Simulation summary

r²SCAN gives tetragonal PdV (P4/mmm, #123) a shear modulus of 72.7 GPa, a Young's modulus of 187 GPa, a Poisson ratio of 0.29, a density of 9.02 g/cm³, a hydrostatic bulk modulus of 145 GPa and a universal anisotropy index of 2.4.

r²SCAN predicts that ilmenite-type CuO3V (R-3, #148) (temperature: 300 K) has a frequency below which heat is carried (50%) of 65 cm-1 and a frequency below which heat is carried (90%) of 247 cm-1.

r²SCAN predicts that KGd2NbO6 (C2/m) has an energy above hull of 0.0 meV/atom, a cohesive energy of 6.50 eV/atom and a density of 6.27 g/cm³.

r²SCAN gives TlAtO3 (R3m) a distance to the next valence band of 0.91 eV.

r²SCAN gives monoclinic Ca3O9Si2Sn (P21/c, #14) a hole mass (at 24° from the normal to the bc plane) of 7.4 m_e, a hole mass (along b) of 12 m_e and a hole mass (at 11° from [10−1]) of 32 m_e.

rVV10 gives tetragonal AsW (P4/nmm, #129) (in the WSi lattice) a density of states within about 0.2 eV of the Fermi level of 0.421 states/eV per atom and a mean Fermi velocity of 6.765 10⁵ m/s.

HSE06 predicts that C on O's site next to interstitial Li in β-Ga2O3 (C2/m) (remark: C_O–Li_i(+5) may not be converged; the host may rearrange around C_O–Li_i(+5); C_O(+5) may not be converged) has a binding energy (positive if they attract) (Fermi level at the host's own trapped hole's level) of -1.88 eV.

r²SCAN+U predicts that monoclinic Am2MgO6V (C2/m, #12) has an electron density of states mass of 3.7 m_e, an effective density of conduction states at 300 K of 1.8e+20 per cm³, a distance to the next conduction band of its spin of 0.06 eV, a distance to the conduction bottom of the other spin of 1.50 eV, a hole mass of 5.0 m_e and a hole density of states mass of 5.2 m_e.

r²SCAN gives tetragonal Ga2GeMgN4 (I-42m, #121) an electron Frohlich coupling of 0.492, an electron polaron binding of 46 meV, an electron polaron mass of 0.23 m_e, a hole Frohlich coupling of 1.35, a hole polaron binding of 127 meV and a mean longitudinal polar phonon of 92 meV.

r²SCAN gives Ca3ZnIn3Ge2 (P-62m) a unscreened plasma energy of free electrons of 3.40 eV, a lowest plasmon of 12.52 eV, a sunlight absorbed by an opaque piece of 41 %, a daylight through a 10 nm film of 15 %, a width of hyperbolic range of 0.00 eV and a mean interband ε2 from 800 to 2500 nm of 27.

r²SCAN+rVV10 predicts that hexagonal In2P2Sr (P63/mmc, #194) (temperature: 600 K) has a lattice thermal conductivity (a) of 4.0 W/(m K), a lattice thermal conductivity (b) of 4.0 W/(m K) and a lattice thermal conductivity (c) of 2.8 W/(m K).

r²SCAN gives Sc6RuIr5 (Cmmm) (remark: metallic, and in good metals electrons carry most of the heat) a bulk over shear modulus of 2.01, a longitudinal sound speed of 5.13 km/s, a transverse sound speed of 2.80 km/s, a mean sound speed of 3.13 km/s, a Debye temperature of 366 K and a minimum lattice thermal conductivity of 0.92 W/(m K).

r²SCAN gives trigonal As2Ca2Sr (P-3m1, #164) a density of 3.434 g/cm³, a mean distance to the nearest neighbour of 2.994 Å, a lattice constant a of 4.818 Å, a lattice constant c of 7.642 Å and a mean distance from the As site to its 7 nearest neighbours of 3.120 Å.

r²SCAN gives trigonal F10FrLu3 (P3m1, #156) a hole mass (along c) of 2.2 m_e.

MGGAC predicts that hexagonal GePtZn2 (P63/mmc, #194) (-1.5% (0001) biaxial strain) has a density of states within about 0.2 eV of the Fermi level of 0.198 states/eV per atom.

r²SCAN+U and HSE06 gives triclinic FeO11P4 (P-1, #2) a strongest infrared line of 1061 cm-1, a strongest infrared line's intensity of 1432 km/mol, a total infrared intensity of 12151 km/mol and a highest polar longitudinal frequency of 1375 cm-1.

r²SCAN predicts that tetragonal Cu4HfSe4 (I-42m, #121) has a powder d of 40.0 pm/V, a largest d with pump and harmonic polarised alike of 54.7 pm/V and a Miller ratio of 0.108 pm/V.

r²SCAN predicts that Sn2Pb3Si3 (Cmm2) (-0.5% biaxial strain in the (001) plane) has a lowest optical phonon at the zone centre (negative if imaginary) of 14.45 cm⁻¹.

r²SCAN gives half-Heusler LuNiSb a mean Bader charge (Lu) of 1.59 e, a mean Bader charge (Ni) of -0.80 e and a mean Bader charge (Sb) of -0.79 e.

r²SCAN predicts that monoclinic Ba5Ir2 (C2/c, #15) has a plasma frequency of 1.73 eV, a rms Fermi velocity of 2.72 ×10⁵ m/s, a resistivity times mean free path of 46.9 ×10⁻¹⁶ Ω m², a lowest plasma frequency of 1.59 eV, a highest plasma frequency of 1.95 eV and a resistivity times mean free path along best axis of 37.1 ×10⁻¹⁶ Ω m².

r²SCAN predicts that orthorhombic Ga2SnSrZn (Imm2, #44) has a density of 6.02 g/cm³.

r²SCAN predicts that Sr4GaSn (C2/c) has a field gradient Vzz (Ga) of 9.58 ×10²¹ V/m², a field gradient's asymmetry (Ga) of 0.44, a quadrupole coupling size (Ga) of 39.6 MHz, a highest NQR line (Ga) of 20.4 MHz, a field gradient Vzz (Sn) of 13.1 ×10²¹ V/m² and a field gradient's asymmetry (Sn) of 0.36.

r²SCAN+rVV10 predicts that tetragonal EuFrSb (P4/nmm, #129) has an energy above hull of 0.0 meV/atom, a density of 5.98 g/cm³ and a formation energy with spin-orbit coupling of -0.940 eV/atom.

DD-RSH-CAM gives a V(Te) center in trigonal I7Nb3Te (P3m1, #156) a transition level above valence band (+1/0) of 0.43 eV, a transition level below conduction band (+1/0) of 0.91 eV, a transition level above valence band (0/-1) of 1.28 eV and a transition level below conduction band (0/-1) of 0.06 eV.

r²SCAN+SOC predicts that rhombohedral Al5Mo (R-3c, #167) has a density of states within about 0.4 eV of the Fermi level of 0.247 states/eV per atom.

r²SCAN predicts that cubic GaMg3 (Pm-3m, #221) has a volume of 20.1 Å³ per atom.

r²SCAN gives LiPuF6 (R-3) a nearest neighbours (Li–F) of 2.01 Å and a nearest neighbours (Pu–F) of 2.06 Å.

rVV10 gives C16H4Cl4P4 (P-1) a volume of 14.5 Å³ per atom.

r²SCAN predicts that rhombohedral ClCsF6 (R-3m, #166) has an energy above hull of 0.0 meV/atom, a cohesive energy of 2.20 eV/atom and a density of 3.27 g/cm³.

GGA-PBEsol predicts that orthorhombic B2TaV (Cmcm, #63) has a formation energy of -0.89 eV per atom.

r²SCAN predicts that ullmannite-type PdSbS (P213) has a plasma energy of 2.4 eV, a root mean square Fermi speed of 0.37 ×10⁶ m/s, a states of both spins at Fermi level of 0.33 per eV per atom, an electron phonon coupling lambda of 0.28, a transport electron phonon coupling of 0.27 and a phonon energy below which half of the transport coupling lies of 20 meV.

r²SCAN+U predicts that tetragonal AsMoO5 (P4/n, #85) has a net magnetic moment of 0.00 μB per atom.